First-principles data

| Compound | Symmetry | System | Functional | Remark | Result | experiment |
|---|---|---|---|---|---|---|
| Ca4GaRh | C2/c | - | r²SCAN | - | shear modulus G 13.1 GPa; Young's modulus 34.4 GPa; Poisson ratio (ν) 0.31; density 3.22 g cm⁻³; bulk modulus 28.7 GPa; universal elastic anisotropy (AU) 3.1 | - |
| Nb8O14Sr | Pbam | (010) slab, terminated by a half-occupied layer of O over O, from the bulk band edges | r²SCAN | - | E_vac − E_CBM 5.39 eV | - |
| As6MgSc5 | C2/m | - | r²SCAN | - | reflectivity at 450 nm 39 %; reflectivity at 550 nm 36 %; reflectivity at 633 nm 39 %; reflectivity at 650 nm 39 % | - |
| SrFe2O6 | P-31m | - | GGA-PBEsol | not the ground state | bulk modulus B0 114 GPa | - |
| BeF12Li6Zr | I41/amd | - | r²SCAN | - | density 3.12 g cm⁻³ | density 3.06 g/cm³ (single crystal, X-ray density) |
| Ge2Nb5Sn | Fmmm | Ta substitutional on Nb (Ta_Nb) (site 2 of 3), substitution level 1/20 | r²SCAN | - | lattice constant a 9.635 angstrom; cell length b 9.645 angstrom; length of lattice vector c 12.15 angstrom; mean dopant–neighbour distance over the 11 closest atoms 2.974 angstrom; ΔV/V (per-atom volumes) -0.099 % | - |
| CdNa2O4Zr | I-4 | - | HSE | - | minimum optical phonon frequency ω_min at the Γ point (imaginary modes negative) 127.6 1/cm | - |
| germanium diselenide | I-42d | neutral Se antisite on the Ge site (Se_Ge), cell size N_atoms = 30 | SCAN | - | computed maximum gap around the Fermi energy 1.261 eV; computed highest occupied to lowest unoccupied eigenvalue gap 1.261 eV | undoped GeSe2 (amorphous): optical gap 2.2 eV (optical absorption) |
| Al4AsBi3 | Pmm2 | - | DFT-LDA | without LO-TO splitting | highest optical phonon frequency at Γ 342 1/cm | - |
| CsI6PuV | P312 | - | HSE | - | computed minimum direct band gap 2.56 eV | - |
| SbSe2 | Cmc21 | - | HSE | - | computed electronic band gap 0.76 eV | - |
| PtS3Te4Y8 | R-3m | - | r2SCAN+rVV10 | - | mean atomic volume 25.5 Å³/atom | - |